According to PBEsol, Hg$_4$Si$_3$GeSe$_4$ (Cm, no. 8) has an avg. distance from Ge to its 3 NNs of 2.627 angstrom and an avg. distance from Si to its 3 NNs of 2.491 angstrom.